DFT results

Compound & Symmetry & System & Functional & WF [eV] \\
\hline
CaCr2Al10 & P4/nmm & (100) surface, ending in Ca2Cr2Al2 over 4 Al & r2SCAN & 3.60 \\
hexagonal RuNb$_3$S$_6$ (0001) & #182 & terminated by Ru over 3 S & r2SCAN & 3.67 \\
tetragonal MgAu$_5$Ga (100) & #123 & terminated by Au$_3$Ga over MgAu$_2$ & r2SCAN & 4.78 \\
orthorhombic CuPdRhS$_4$ (101) & #74 & terminated by Cu over 3 S & r2SCAN & 6.13 \\
tetragonal ScPtPdZn (100) & #119 & thickness t = 8.2 Å & r2SCAN & 4.07 \\